When KFeMo2O8 (P-3m1) is calculated with HSE12 (remark: other calculations of this phase find no net moment), the magnetic moment per formula unit is 5.00 μB.
We ran GGA-PBEsol on Cu4Rh2Ti5Al (I4mm) (remark: another spin order may be lower) and found that its magnetic moment per formula unit is 1.91 μB.
We ran r²SCAN on LiCo2Ni2 (I4/mmm) (remark: the magnetic order is undecided) and found that its magnetic moment per formula unit is 4.73 μB.
We ran r²SCAN on Ca5Pt2Al (I4/mcm) and found that its magnetic moment per formula unit is 0.00 μB.
When Ti2GaSnC (R3m) is calculated with r²SCAN, the magnetic moment per formula unit is 0.00 μB.
When K4PbGe3 (I-4) is calculated with r²SCAN, the magnetic moment per formula unit is 0.00 μB.
When Mg2Hg2Al (P3) is calculated with r²SCAN, the magnetic moment per formula unit is 0.00 μB.
When C12N (R-3) is calculated with r2SCAN+rVV10, the magnetic moment per formula unit is 0.00 μB.
We ran HSE06 on Ag2MnWO6 (R3) (remark: another spin order may be lower) and found that its magnetic moment per formula unit is 3.0 μB.
When Y7Ge (P2_1/c) is calculated with r²SCAN (remark: the magnetic order is undecided), the magnetic moment per formula unit is 3.93 μB.
When CoAlCrS4 (Imma) is calculated with r²SCAN, the magnetic moment per formula unit is 0.00 μB.
When Sc4C2As (Cmcm) is calculated with r²SCAN (remark: the magnetic order is undecided), the magnetic moment per formula unit is 0.00 μB.